crystal	space group	method	result
monoclinic Ga2AlP2As	Cm	r2SCAN	cell volume V (24 atoms) 507.4 Å³; volume per atom 21.14 Å³
trigonal In2CS	P3m1	revTPSS	cell volume V 84.29 Å³; number of formula units Z 1
tetragonal intermetallic CoPd4Ni2Cu	P4mm	PBEsol	cell volume V (Z = 1) 101.9 Å³
monoclinic Sc4CN	P2/m	PBEsol	cell volume V 99.32 Å³; number of atoms in the cell 6
trigonal intermetallic NiCu2	P-3m1	LDA	cell volume V (3 atoms) 31.65 Å³
AlHfTaO6	C2/m	PBE	cell volume V 458.6 Å³; number of atoms in the cell 36
SrTa2O6	P4/mmm	r2SCAN	cell volume V (9 atoms) 123.2 Å³
BaPdPb3	I4mm	r2SCAN	cell volume V (Z = 2) 300.5 Å³; volume per atom 30.05 Å³
rhombohedral Pt2Pb3Se2Te3	R3m	PBEsol	cell volume V (hexagonal axes, Z = 3) 772.0 Å³; volume per atom 25.73 Å³
orthorhombic Ba4In6O13 (barium indium oxide)	Iba2	HSEsol	cell volume V 1406 Å³; number of formula units Z 4
monoclinic intermetallic V6Mo3Ru	P21/m	r2SCAN	cell volume V 277.2 Å³; number of formula units Z 2
orthorhombic BaGe2F6	Immm	r2SCAN+rVV10	cell volume V 293.9 Å³; number of formula units Z 2